First-principles data

Crystal  Space group  Method  Result
tungsten trioxide  P-3, No. 147  HSE06  unit cell volume 341.5 Å³; number of formula units Z 6
Cl6Cs4Zn  Im-3m, No. 229  PBEsol  cell volume (Z = 2) 881.2 Å³
TmPt3  Pm-3m  HSE06  unit-cell volume (Z = 1) 66.40 Å³
Cu3O5Sn  P2_1/c, No. 14  r2SCAN+rVV10  unit cell volume 791.3 Å³; number of atoms in the cell 72